hexagonal Hf₄AuAsO₂ (P-6m2) by r²SCAN => unit-cell volume 124.9 Å³, number of atoms in the cell 8
rhombohedral InTi₂C (R3m) by PET-OMat-S (machine-learned potential) => unit cell volume (hexagonal axes, Z = 3) 182.9 Å³, volume per atom 15.24 Å³
monoclinic ordered Sc₀.₈In₀.₂N (C2/m) by MACE-MPA-0+D3(BJ) (machine-learned potential) => unit-cell volume 228.3 Å³, number of atoms in the cell 20
hexagonal SrPtP (P6₃/mmc) by vdW-DF3-opt2 => cell volume V 130.7 Å³, number of atoms in the cell 6, volume per atom 21.78 Å³
cubic Ta₆GaSb (Pm-3) by LAK => cell volume (8 atoms) 148.6 Å³
monoclinic FeCo₃Pt₂ (P2/m) by r²SCAN => unit cell volume 76.47 Å³, number of atoms in the cell 6
CdGeI4 (P2/m) by rVV10 => cell volume V 220.5 Å³, number of formula units Z 1, volume per atom 36.74 Å³
orthorhombic B₂NP (Cmm2) by optB88-vdW => cell volume (8 atoms) 104.2 Å³, volume per atom 13.03 Å³
Nb3CoSb (P21/m) by GGA-PBEsol => unit cell volume 173.7 Å³, number of atoms in the cell 10
cubic Cs₂GeCl₆ (Fm-3m) by r²SCAN => unit-cell volume (Z = 4) 1104 Å³, volume per atom 30.67 Å³
orthorhombic GaB₂As₃ (Imm2) by PET-MAD-S 1.6+D3(BJ) (machine-learned potential) => conventional cell volume 192.5 Å³, number of formula units Z 2
CsH (Pm-3m) by GGA-PBEsol => unit cell volume 51.91 Å³, number of atoms in the cell 2
orthorhombic Ca₂PtAu₅Al₄ (Cmmm) by r²SCAN => unit cell volume (Z = 2) 458.2 Å³
tetragonal SrIn₂Al₂ (I4/mmm) by r²SCAN => volume of the unit cell 253.8 Å³, number of atoms in the cell 10
tetragonal Mg₂SnGeP₄ (I-4) by r²SCAN => unit cell volume 375.7 Å³, number of formula units Z 2
tetragonal CeAlGe (I4₁md) by r²SCAN => unit-cell volume 271.4 Å³, number of formula units Z 4
orthorhombic Nb₃NiSi₂ (Pnma) by r²SCAN => volume of the conventional unit cell (Z = 4) 366.7 Å³, volume per atom 15.28 Å³
orthorhombic CdHg₃Te₄ (Pmn2₁) by GAM => unit cell volume 630.1 Å³, number of formula units Z 2
Cd2Zn3S3Se2 (R-3m) by MACE-MPA-0 (machine-learned potential) => cell volume V (hexagonal axes) 581.2 Å³, number of formula units Z 3
monoclinic ScGa₂AlN₄ (P2/m) by MACE-MPA-0 (machine-learned potential) => volume of the unit cell 79.38 Å³, number of formula units Z 1, volume per atom 9.922 Å³
tetragonal SrMg₆AlIn (P4mm) by MS-B86bl => cell volume V (Z = 1) 232.4 Å³, volume per atom 25.82 Å³
tetragonal ordered In₀.₈Ga₀.₂N (I-4) by r2SCAN+SOC => cell volume 293.0 Å³, number of atoms in the cell 20
monoclinic Y₄PSe₂S (P2/m) by r²SCAN => unit cell volume (8 atoms) 184.2 Å³
monoclinic Rb₂ZnNp₃O₁₂ (C2/m) by r²SCAN => cell volume (36 atoms) 623.9 Å³
triclinic ordered BiClI₁.₅Br₀.₅ (P1) by HSE06+D3(BJ) => unit-cell volume 293.6 Å³, number of atoms in the cell 8, volume per atom 36.70 Å³
cubic Cd₄LaY (F-43m) by GGA-PBEsol => cell volume V (Z = 4) 576.5 Å³, volume per atom 24.02 Å³
chalcopyrite AgAlSe₂ by PW91 => cell volume (16 atoms) 410.3 Å³
trigonal La₂GdO₄ (P-3m1) by r²SCAN => volume of the conventional unit cell 244.7 Å³, number of formula units Z 2
trigonal Sc₂GeS (P3m1) by GGA-PBEsol => cell volume V 148.9 Å³, number of formula units Z 2
tetragonal Fr₂CsYBr₆ (I4/m) by r2SCAN+rVV10 => unit cell volume (20 atoms) 870.6 Å³
rhodochrosite (MnCO₃) by GGA-PBE => cell volume (hexagonal axes, 30 atoms) 317.4 Å³
orthorhombic Ag₂PbGeO₄ (Ama2) by MACE-MPA-0 (machine-learned potential) => cell volume V 513.0 Å³, number of atoms in the cell 32